Computed values

* Al8PAs5Sb2 (No. 6), neutral phosphorus antisite on the arsenic site (site 5 of 5), simulation box of 48 atoms: DFT-r2SCAN mean radial displacement of the defect's first coordination shell (positive outward) -0.062 Å, max. displacement of host atoms 0.063 Å
* TaNbNi (Fmmm), neutral Ni vacancy, 36-atom cell: DFT-r2SCAN mean radial displacement of the defect's first coordination shell (positive outward) -0.035 Å, max. displacement of host atoms 0.077 Å
* WTiCN (No. 143), neutral titanium vacancy (site 3 of 3), simulation box of 36 atoms: DFT-r2SCAN mean radial displacement of the defect's first coordination shell (positive outward) 0.085 Å, max. displacement of host atoms 0.125 Å
* AuCuF5 (No. 15), neutral fluorine vacancy (next to 1 Au), simulation box of 28 atoms: r2SCAN+rVV10 mean radial displacement of the defect's first coordination shell (positive outward) 0.206 Å, max. displacement of host atoms 0.608 Å
* Co4MnY (No. 216), neutral cobalt vacancy, simulation box of 24 atoms: DFT-r2SCAN (remark: doubtful: the result may have an error that comes from the set-up or the analysis) mean radial displacement of the defect's first coordination shell (positive outward) 0.039 Å
* EuRbAsS3 (No. 14), neutral europium vacancy, simulation box of 24 atoms: DFT-PBEsol mean radial displacement of the defect's first coordination shell (positive outward) 0.136 Å, max. displacement of host atoms 0.473 Å
* Zr8C3N4 (No. 12), neutral carbon antisite on the nitrogen site (site 2 of 3), simulation box of 30 atoms: DFT-r2SCAN mean radial displacement of the defect's first coordination shell (positive outward) 0.007 Å, max. displacement of host atoms 0.014 Å
* Ga2In2As3Sb (No. 25), neutral gallium vacancy (next to 4 As), simulation box of 32 atoms: DFT-r2SCAN mean radial displacement of the defect's first coordination shell (positive outward) -0.162 Å, max. displacement of host atoms 0.193 Å
* Ta4WTe10 (Cm), neutral Ta vacancy (site 4 of 4), 45-atom cell: r2SCAN+rVV10 mean radial displacement of the defect's first coordination shell (positive outward) -0.051 Å, max. displacement of host atoms 0.103 Å
* SrLaCuSe3 (P-1), neutral Cu-on-Se antisite (3-fold site), 36-atom cell: DFT-r2SCAN mean radial displacement of the defect's first coordination shell (positive outward) -0.027 Å, max. displacement of host atoms 0.146 Å
* TaMo2RuGe8 (Pm), neutral Ge vacancy (site 4 of 8), 24-atom cell: DFT-r2SCAN mean radial displacement of the defect's first coordination shell (positive outward) 0.006 Å, max. displacement of host atoms 0.100 Å
* MoTa2ZrS8 (No. 25), neutral tantalum vacancy (site 2 of 2), simulation box of 24 atoms: r2SCAN+rVV10 (remark: doubtful: the cell, or its vacuum, may be too small for this result) mean radial displacement of the defect's first coordination shell (positive outward) 0.136 Å, max. displacement of host atoms 0.697 Å